DFT results

[r2SCAN+rVV10] monoclinic C9H6CoN6O2 (C2/m): net magnetic moment = 0.12 μB per atom
[r2SCAN+U] TlCe(SO4)2 (R-3m): net magnetic moment = 0.08 μB per atom
[r²SCAN] monoclinic CuSb(PO4)2 (P21/m): net magnetic moment = 0.00 μB per atom
[r2SCAN+rVV10] tetragonal Co2PtS3 (P-4m2): net magnetic moment = 0.00 μB per atom
[HSE06] tetragonal TiVO4 (I41md), (110) surface, 11.4 Å film: net magnetic moment = 0.17 μB per atom
[LDA] V4I5Br3 (Cm) (remark: not the ground state): net magnetic moment = 1.00 μB per atom
[PBEsol] Cd5Mn3Se4Te4 (R3m), on the lattice of Cd5Zn3Se4Te4: net magnetic moment = 0.93 μB per atom
[r²SCAN] monoclinic EuYAl6(BO3)8 (C2): net magnetic moment = 0.15 μB per atom
[PBEsol] monoclinic SrCaFeN2 (C2/m), -0.75% uniaxial strain along [100]: net magnetic moment = 0.00 μB per atom
[r²SCAN] Y3O (R-3c): net magnetic moment = 0.00 μB per atom
[r²SCAN] trigonal Zn4SiN4 (P31m): net magnetic moment = 0.00 μB per atom
[r2SCAN+U+rVV10] tetragonal RbMnI2Br (I4cm): net magnetic moment = 0.00 μB per atom
[r2SCANh] orthorhombic Bi3NbO7 (C2221): net magnetic moment = 0.00 μB per atom
[r2SCAN+rVV10] orthorhombic CaVSb3 (Pbcm): net magnetic moment = 0.00 μB per atom
[r²SCAN] monoclinic TiTa (P21/m): net magnetic moment = 0.01 μB per atom
[SOGGA11] tetragonal Ce2Pt4ZnSn3 (P-4m2), -2.25% biaxial strain in the (110) plane: net magnetic moment = 0.15 μB per atom